Compound & Symmetry & System & Functional & Remark & Result \\
\hline
MgPbCdZnTe4 & P2/m & - & HSE06 & - & computed smallest valence-to-conduction band gap at the same k-point 1.059 eV \\
Bi2O2Te & I4/mmm & +1.6% biaxial strain in the (001) plane, other dimensions held & LDA & - & electronic density of states near the Fermi level (within about 0.2 eV) 0.074 states/eV per atom \\
BaPuBr$_{4}$ & C2/c & - & r²SCAN+rVV10 & - & d$_{NN}$(Pu–Br) 3.09 Å; d$_{NN}$(Ba–Br) 3.28 Å \\
LaRuGa$_{5}$ & P4/mmm & - & r2SCAN & - & ΔE$_{f}$ -0.5 eV/atom \\
In$_{4}$Sn$_{3}$Bi$_{2}$ & C2/m & - & r²SCAN+rVV10 & - & L* 92; color coordinate a* 0.00; b* (CIELAB color) 0.00; C* 0.00 \\
Ba4As2Te & Cc & (11-1) surface & r²SCAN+rVV10 & may be polar & surface energy 0.7 J m-2 \\
KCuPaSe$_{4}$ & P2$_{1}$/m & - & r²SCAN+rVV10 & - & Cu 3d PDOS at E$_{F}$ (states/eV/Cu atom) 0.070; Pa 6d PDOS at E$_{F}$ (states/eV/Pa atom) 0.030; Pa 5f PDOS at E$_{F}$ (states/eV/Pa atom) 0.38; Se 4p PDOS at E$_{F}$ (states/eV/Se atom) 0.088 \\
Ba$_{2}$CaSn$_{6}$ & P-3m1 & - & r2SCAN & - & cell volume per atom 32 A^3/atom \\